DFT results

r2SCAN+U predicts that Pu7GeBr12 (R-3) has a DOS at EF of 0.68 per eV per atom. HSE06+D3(BJ) gives V3MoS5Se3 (No. 156) a calculated energy band gap of 0.00 eV. r2SCAN meta-GGA predicts that RaGa4O7 (No. 62) has a MFP below which phonons contribute 50% of κ_lat at 300 K (r²SCAN, BTE) of 4.2 nm and a proportion of heat-carrying phonon scattering due to four-phonon interactions in an r2SCAN BTE calculation at 300 K of 13.0 %. HSE06 hybrid DFT gives YBi3V4O16 (No. 21) a calculated fundamental gap including spin–orbit effects of 3.69 eV. r2SCAN meta-GGA gives TiNi2Pd (No. 123) a bulk resistivity times mean free path along the axis where the product is largest of 36.8 ×10⁻¹⁶ Ω m². r2SCAN meta-GGA gives marcasite-type iron diphosphide a Fe a-axis RMS displacement at 298 K of 0.048 angstrom, a b-axis RMS displacement of Fe at 298 K of 0.048 angstrom, an rms vibrational amplitude of iron in the c direction at 298 K of 0.046 angstrom, a P a-axis RMS displacement at 298 K of 0.052 angstrom, a b-axis RMS displacement of P at 298 K of 0.055 angstrom and an rms vibrational amplitude of phosphorus in the c direction at 298 K of 0.061 angstrom. PET-OMAD-S (machine-learned potential) predicts that KNa2Cu3P2 (R-3m) has a G_VRH of 23.87 GPa, a modulus of elasticity (Hill average) of 58.81 GPa, a second-order elastic constant C11 of 67.81 GPa, a second-order elastic constant C12 of 18.27 GPa, a second-order elastic constant C13 of 23.74 GPa and a second-order elastic constant C33 of 62.17 GPa. DFT (PBEsol) gives RbSnP (No. 160) a second-order elastic constant C13 of 13.30 GPa, a second-order elastic constant C33 of 58.65 GPa, a second-order elastic constant C44 of 17.02 GPa, a Voigt-Reuss-Hill Poisson ratio ν_VRH of 0.238, a vL (polycrystal) of 3.676 km s⁻¹ and a S-wave velocity of the polycrystalline material of 2.155 km s⁻¹. r2SCAN+rVV10 gives AgAlCl5 (No. 15) an average Bader volume of Ag of 17.3 Å³, an average Bader volume of Al of 4.6 Å³ and an average Bader volume of Cl of 31.7 Å³. r2SCAN meta-GGA gives Cr3PtN (No. 115) a cell volume per atom of 12.4 Å^3/atom. r2SCAN meta-GGA gives HgZnTe2 (No. 122) (at 3 gigapascals) (remark: without LO-TO splitting) a highest phonon wavenumber at q = 0 (without LO–TO splitting) of 200 cm-1. r2SCAN+rVV10 gives CsK2CeBr8 (No. 10) an average Bader volume of Cs of 39.0 Å³, an average Bader volume of K of 21.3 Å³, an average Bader volume of Ce of 18.7 Å³ and an average Bader volume of Br of 38.6 Å³. HSE06 hybrid DFT gives a vacancy–magnesium defect pair (V_O–Mg_Al) in theta-aluminium oxide (No. 12) a (+/-) CTL above the VBM of 3.76 eV and a (+/-) CTL below the CBM of 2.81 eV. r2SCAN shifted to the HSE06 gap gives NdTmS3 (No. 11) a n(0) of 2.58, a high-frequency relative permittivity of 6.65, a 589 nm refractive index of 2.78, a birefringence Δn at long wavelengths of 0.018, an optical anisotropy Δn (589 nm) of 0.032 and a direct-transition absorption onset at α = 1 × 10⁴ cm⁻¹ of 2.27 eV. r2SCAN meta-GGA predicts that the (102) surface of CuHg2BS4 (I-4) has a surface energy of 0.29 J/m^2. r2SCAN+rVV10 gives PbOs2O2Cl6 (No. 71) a nearest-neighbour bond length d(Os–O) of 1.85 angstrom, a nearest-neighbour bond length d(Os–Cl) of 2.38 angstrom and a nearest-neighbour bond length d(Pb–Cl) of 3.01 angstrom. BEEF-vdW predicts that YHf2Al4 (No. 139) ((001) in-plane biaxial strain of +1.6%, no out-of-plane cell relaxation) has an elastic strain energy of 7.400 meV atom⁻¹ and an avg. in-plane stress (+ = tension) of 3.588 GPa. r2SCAN meta-GGA gives BaAu2Ge2 (I4/mmm) a plasma energy ħω_p of 5.85 eV, a Fermi-surface rms average of vF of 8.37 ×10⁵ m/s, a ρλ of 12.5 ×10⁻¹⁶ Ω m², a lowest plasma frequency ωp of 3.88 eV, a largest intraband plasma frequency of 6.63 eV and a figure of merit ρλ along the optimal transport axis of 9.99 ×10⁻¹⁶ Ω m². r2SCAN+rVV10 predicts that Cs2CoS2 (No. 72) (T/K = 300) has a lattice thermal conductivity of 1.2 W/m·K, a κL (isotopically pure) of 1.2 W/m·K, a polycrystalline lattice thermal conductivity (100 nm grain size) of 0.97 W/m·K, a lattice thermal diffusivity αL of 0.92 mm²/s, a volumetric specific heat at constant volume of 1.28 MJ/(m³ K) and a heat-capacity-weighted anharmonic linewidth-to-frequency ratio in percent of 3.4. r2SCAN with HSE06 band edges gives Sb on Sn's site in inverse spinel Zn2SnO4 (Imma) (in the growth that favours it most) a defect formation energy of the +1 charge state for EF at the valence band edge of -2.41 eV. r2SCAN meta-GGA gives WMo6Be6B8 (No. 176) a net magnetic moment μ of 0.00 Bohr magnetons per atom. r2SCAN+rVV10 gives C14H10N2OS (No. 7) a b-axis hole effective mass of 0.85 m0 and an effective mass of holes at 17° to the bc-plane normal of 1.3 m0. HSE06 hybrid DFT predicts that a magnesium-for-gallium substitution in CuGa3As2Te2 (No. 115) (crystallographic site 2f, (x, y, z) = (0.5, 0.5, 0.27)) has a (0/-) CTL above the VBM of 0.04 eV and a (0/-) CTL below the CBM of 0.90 eV. r2SCAN meta-GGA gives Gd3AlO6 (No. 36) (T/K = 600) a lattice thermal conductivity of 2.6 W/m·K, a κL (isotopically pure) of 2.6 W/m·K, a polycrystalline lattice thermal conductivity (100 nm grain size) of 2.0 W/m·K, a lattice thermal diffusivity αL of 0.90 mm²/s, a volumetric specific heat at constant volume of 2.83 MJ/(m³ K) and a heat-capacity-weighted anharmonic linewidth-to-frequency ratio in percent of 4.3.